Computed values

Q: What does hybrid DFT (HSE06) give for rhombohedral ZnAl3ZrN5 (space group No. 160)?
A: The computed band gap is 2.47 eV.